First-principles data

orthorhombic calcium tellurite (Pmmn, #59) by HSE06+D3 => magnetic moment 0.00 μB/formula unit
monoclinic BaMgO6Se2 (P21/c, #14) by r²SCAN+rVV10 => magnetic moment 0.00 μB/formula unit
EuO (Fm-3m) by HSE => magnetic moment 7.0 μB/formula unit
orthorhombic HfNb3Ru4 (Pmmm, #47) by r²SCAN => magnetic moment 1.37 μB/formula unit
orthorhombic CuO2Pd (Pmmm, #47) by HSE => magnetic moment 0.00 μB/formula unit
L12 Co3V by GGA-PBE => magnetic moment 0.00 μB/formula unit
orthorhombic NbPt2Rh2VZn2 (C222, #21) by r²SCAN (remark: another spin order may be lower) => magnetic moment 0.99 μB/formula unit
tetragonal Ca3Fe2O9Ru (P4/mmm, #123) by r²SCAN (remark: another spin order may be lower) => magnetic moment 10.32 μB/formula unit